First-principles data

Compound & Space group & Theory & Remark & Result \\
\hline
Bi$_2$CoNiO$_6$ & P2$_1$/c & r²SCAN+U & - & conventional cell volume (Z = 2) 225.6 Å³ \\
As$_4$Ga$_2$SiZn & P$\bar{4}$2m & r²SCAN+rVV10 & - & cell volume V 174.8 Å³; number of atoms in the cell 8 \\
NbS$_4$Se$_4$VW$_2$ & P$\bar{6}$m2 & LDA & doubtful & cell volume (12 atoms) 217.8 Å³ \\
rutile-type molybdenum dioxide & - & rev-vdW-DF2 & - & unit cell volume 65.80 Å³; number of formula units Z 2; volume per atom 10.97 Å³ \\